Computed values

r2SCAN meta-GGA gives the Hf-Fe-Al compound HfFe4Al8 (#139) a net magnetization of 0.47 μ_B/atom.
r2SCAN with HSE06 band edges gives Al_{Mg} in CaMg3GeN4 (#8) (2a site at x = 0.79, y = 0, z = 0.15, in equilibrium with the competing phases the host would decompose into) a defect formation energy at the valence band maximum (q = +1) of -1.09 eV, a defect formation energy at the valence band maximum (q = 0) of 1.21 eV and a defect formation energy at the valence band maximum (q = -1) of 3.79 eV.
r2SCAN+rVV10 predicts that HfSeH2 (R-3m) has a calculated energy gap of 0.94 eV.
r2SCAN meta-GGA gives Ca2Pt3Al4Ge (calcium platinum aluminum germanide) (#115) a hyperbolic window width of 0.00 eV and a mean imaginary dielectric constant ε₂ due to interband transitions at wavelengths of 800 to 2500 nm of 37.
r2SCAN meta-GGA gives Sr2Au2Sn (Immm) an intraband plasma frequency of 3.65 eV, an rms Fermi velocity ⟨v_F²⟩^(1/2) of 7.40 ×10⁵ m/s, a ρλ of 29.5 ×10⁻¹⁶ Ω m², a lowest free-carrier plasma energy of 1.88 eV, a largest principal value of ωp of 4.50 eV and a ρλ product along the best axis of 22.7 ×10⁻¹⁶ Ω m².
HSE12s gives Mg2YPd3 (P4/mmm) a bulk modulus K of 90 GPa.
r2SCAN meta-GGA gives diffusion of interstitial Co in hexagonal BN (#194) (q = 0, unpaired electrons: 1) a migration energy for two-dimensional diffusion in the (0 0 1) plane of 0.05 eV.
r2SCAN meta-GGA gives Ba3Eu2Si2N6 (#15) an E_above_hull of 16 meV atom⁻¹, an energy of cohesion of 4.93 eV/atom and a crystallographic density Dx of 6.13 g/cc.
r2SCAN+rVV10 gives Y3PtTe (yttrium platinum telluride) (#11) a N(EF) of 0.65 per eV per atom.
rev-vdW-DF2 gives W2SSe3 (#156) an elastic constant C33 of 50.72 GPa, an elastic constant C44 of 17.53 GPa and a Poisson's ratio from the Hill-averaged bulk and shear moduli of 0.201.
r2SCAN meta-GGA predicts that the Ga-Al-Bi compound GaAl2Bi3 (#44) (lattice parameters set to GaAl2Sb3 values) has an average distance from each atom to its closest neighbor of 2.665 Å and a mean Bi-site bond distance (CN = 4) of 2.669 Å.
HSE06 hybrid DFT predicts that Sc3Rh3Fe2CoCd3 (#44) (remark: doubtful: it relaxed to a cell whose proportions differ from the given one's by over 8%) has a near-Fermi-level density of states (DOS, window half-width ≈ 0.4 eV) of 0.434 states/eV per atom, an electron spin polarization in an energy window around EF of -22.72 %, a largest local magnetic moment (spin contribution) of 3.200 μB and a ScRhFeCd–ScRhCoCd mixing energy (F-43m endmembers as reference) of 12.81 meV atom⁻¹.
r2SCAN+rVV10 gives Sr3InN (strontium indium nitride) (#221) a nearest-neighbour Sr–N distance of 2.63 Å and a nearest-neighbour Sr–In distance of 3.72 Å.
r2SCAN+rVV10 gives C7H6AgF3N2O2 (#2) a pressure coefficient of the band gap dE_g/dP of -51.0 meV/GPa, a calculated band gap volume deformation potential of 1.01 eV, a calculated volume deformation potential of the minimum direct band gap of 0.55 eV and a bulk modulus −V(∂P/∂V) of 19.8 GPa.
r2SCAN meta-GGA gives chalcopyrite CuAlTe2 (temperature: 300) a lattice contribution to the c-axis thermal conductivity at 300 K from Boltzmann transport theory at the r2SCAN level of 9.74 W/(m·K). In the lab, it shows a thermal conductivity of 0.032 W/(cm K) (chalcopyrite).
r2SCAN meta-GGA gives a-AlDyO3 in contact with 4H-SiC (remark: a learned potential made the glass) a density of the dielectric of 5.962 g/cc and an ion-clamped dielectric constant of the insulator of 3.272.